Computed values

ordered Sr₀.₂₅Ba₀.₇₅S (space group R-3m), keeping the SrPb₃S₄ lattice by DFT-r2SCAN → softest optical mode frequency at q = 0 (negative if unstable) 73.95 cm-1, mean high-frequency relative permittivity 4.811, n_avg (long-wavelength limit, mean over directions) 2.193, birefringence n∥ − n⊥ relative to the optic axis 0.005
Nb₃O₆Zr (space group R-3) by r2SCAN + SOC (remark: The undoped crystal's own electrons and holes change the coefficient by 10 μV/K or more up to 10¹⁸ per cm³ at 900 K, and the second set's often at heavier doping and lower temperature too. Those values hang on the gap, and on giving electrons and holes the same relaxation time. r2SCAN usually makes a gap too narrow. HSE06 gives these bands a gap of 1.93 eV) → relaxation-time-normalized electrical conductivity of the undoped crystal parallel to the a axis at 600 K 9.3e-05 ×10¹⁸ per Ω m s, relaxation-time-normalized electrical conductivity of the undoped crystal parallel to the a axis at 900 K 0.0062 ×10¹⁸ per Ω m s, undoped conductivity σ along lattice vector c divided by scattering time τ at 600 K 5.5e-05 ×10¹⁸ per Ω m s, undoped conductivity σ along lattice vector c divided by scattering time τ at 900 K 0.0037 ×10¹⁸ per Ω m s
Heusler Co₂MnSi by DFT-r2SCAN → ⟨V_Bader⟩(Co) 11.2 Å^3, ⟨V_Bader⟩(Mn) 9.4 Å^3, ⟨V_Bader⟩(Si) 11.6 Å^3
CaPtP (space group I41md) by DFT-r2SCAN → nearest-neighbour bond length d(Pt–P) 2.35 Å, nearest-neighbour bond length d(Ca–P) 3.09 Å
As₃Ca₂NiPd₄ (space group P-4m2) by DFT-r2SCAN → plasma energy ħω_p 3.36 eV, rms Fermi velocity ⟨v_F²⟩^(1/2) 3.76 ×10⁵ m/s, figure of merit ρ0λ 17.5 ×10⁻¹⁶ Ω m², smallest intraband plasma frequency 2.23 eV, max. plasma freq. 3.80 eV, figure of merit ρλ along the optimal transport axis 14.3 ×10⁻¹⁶ Ω m²
C₉H₁₆O₄ (space group C2/c) by r2SCAN+rVV10 shifted to the HSE06 gap → 589 nm refractive index for polarization 34° off the c-axis 1.57, refractive index at 589 nm in a direction 11° from the a axis 1.61, index of refraction for b-polarized light (589 nm) 1.63
ScTa2Fe3 (space group P4/mmm) by DFT-r2SCAN → magnitude of the Ta quadrupole coupling constant 438 MHz, highest Ta NQR frequency 93.6 MHz
(100) BaS₄Sm₂ surface (space group Pnma), Ba-terminated, with S beneath by r2SCAN+rVV10 → surface energy γ 0.8 J/m^2
ZnAl₂S₄(100)/Bi₁₂GeO₂₀(100) interface by r2SCAN+rVV10 with HSE06 band edges → valence band offset of the film with respect to the substrate 1.11 eV
scandium tantalate (ScTaO₄) (space group I-4m2), temperature: 300 by DFT-r2SCAN → phonon thermal conductivity along the c axis at 300 K from r2SCAN Boltzmann transport calculations 4.63 W m⁻¹ K⁻¹
MnFe2O4 (space group Imma), (110) surface by r2SCAN+U → surface energy γ 1.0 J/m^2
Au₄MgSc (space group C2/m) by DFT-r2SCAN → interband imaginary permittivity ε″ at 3 eV 10, interband imaginary permittivity ε″ at 5 eV 8.6
CaSr₅Te₆ (space group C2/m), hole carriers by HSE06 + SOC → Seebeck coefficient at 600 K and a carrier concentration of 1e+18 cm⁻³ 550 μV K⁻¹, Seebeck coefficient at 600 K and a carrier concentration of 1e+19 cm⁻³ 353 μV K⁻¹, Seebeck coefficient at 600 K and a carrier concentration of 1e+20 cm⁻³ 170 μV K⁻¹, Seebeck coefficient at 600 K and a carrier concentration of 1e+21 cm⁻³ 52 μV K⁻¹
AgAl₂BrO₃ (space group Cm) by DFT-r2SCAN → softest optical mode frequency at q = 0 (negative if unstable) 37.20 cm-1
ordered Cd₀.₂Zn₀.₈Se (space group R3m), Znᵢ center by DFT-HSE06 (remark: further charges may be stable) → E(2+/1+) - E_VBM 1.83 eV, E_CBM - E(2+/1+) 0.07 eV, E(1+/0) - E_VBM 1.89 eV, E_CBM - E(1+/0) 0.02 eV
ordered ZnS₀.₂₅Se₀.₇₅ (space group P3m1), -0.5% biaxial strain parallel to (0001) by DFT-PBEsol → strain energy per atom 0.462 meV per atom, direction-averaged in-plane stress σip (positive for tension) -0.691 GPa
ORb₄Se (space group Fddd) by r2SCAN+rVV10 → E_above_hull 74 meV per atom, cohesive energy (E_coh) 2.61 eV per atom, density ρ 3.59 g/cm^3
wurtzite gallium nitride, (Fᵢ + In_Ga) complex by DFT-r2SCAN (remark: In_Ga–F_i can rearrange into a lower defect; F_i can rearrange into a lower defect) → binding energy of the complex (> 0 is attractive) for In_Ga× + Fᵢ′ ⇌ (In_Ga–Fᵢ)′ 0.26 eV
Y₃Ge₄(001)/bcc W(110) by r2SCAN+rVV10 → interface separation energy 3.48 J/m^2, shortest interatomic distance across the interface 2.60 Å, contact potential difference Φ(film) − Φ(substrate) -0.927 eV
FeKSe₂ (space group C2/c) by r2SCAN+rVV10 → density-of-states mass of conduction electrons 4.3 m0, effective density of states in the conduction band at 300 K 2.3e+20 cm⁻³, energy offset of the next same-spin conduction band 0.02 eV, hole mass 1.1 m0, m*_DOS,h 1.9 m0, effective density of states in the valence band at 300 K 6.7e+19 cm⁻³
Ba₂N₆Re₂Sr (space group C2/m) by DFT-r2SCAN → conduction-band effective mass 1.30 m0
CsGeLuSe₃ (space group P2₁/m) by r2SCAN+rVV10 → E_above_hull 15 meV per atom, cohesive energy (E_coh) 4.34 eV per atom, density ρ 5.48 g/cm^3
B₂CsNbO₆ (space group Pmn2₁) by MS2 → formation energy -2.6 eV per atom
ErKS₂ (space group R-3m), 600 K by r2SCAN+rVV10 → median phonon mean free path for heat conduction 13 nm, median phonon group velocity (heat-carrying modes) 2.3 km/s, median phonon lifetime (heat-carrying modes) 5.5 ps
Hf₅N₄ (space group I4/m) by DFT-r2SCAN → width of the photon-energy range with hyperbolic dispersion 0.00 eV, interband ε2 averaged over 800–2500 nm 39
CsS₂Sc (space group P6₃/mmc), pressure: 6 GPa by DFT-PBEsol → softest optical mode frequency at q = 0 (negative if unstable) 60.14 cm-1, mean high-frequency relative permittivity 6.625, n_avg (long-wavelength limit, mean over directions) 2.574, birefringence n∥ − n⊥ relative to the optic axis -0.201
gallium vanadate (GaVO₄) (space group C2/m) by DFT-r2SCAN → G 51 GPa, elastic modulus 139 GPa
Ba₂CuNiZn₆ (space group Fm-3m) by DFT-r2SCAN → real part ε1 of the complex permittivity for 633 nm light 10, imaginary dielectric function ε2(633 nm) 26
YNiSb0.486Bi0.514 (space group F-43m), random alloy by DFT-r2SCAN → formation energy -0.9 eV per atom
F₄NiSr (space group Cmcm) by r2SCAN+U → density-of-states mass of conduction electrons 10 m0, effective density of states in the conduction band at 300 K 8.4e+20 cm⁻³, energy offset of the next same-spin conduction band 0.00 eV, m*_DOS,h 40 m0, effective density of states in the valence band at 300 K 6.3e+21 cm⁻³, spacing between the uppermost valence band and the next one of like spin 0.00 eV
(31-1) N₂WZr surface (space group C2/m) by DFT-r2SCAN → surface energy γ 1.7 J/m^2
AsAuK₂S₄ (space group P2₁/m) by r2SCAN+rVV10 → net magnetization 0.0 Bohr magnetons per atom